Formula & Symmetry & Method & Unit cell volume [Å³] & Number of atoms in the cell \\
\hline
Ga$_8$SiO$_{14}$ & Pmc2$_1$ & r2SCAN & 577.3 & 46 \\
MoO$_3$ (molybdenum(VI) oxide) & I23 & r2SCAN+U & 427.5 & 32 \\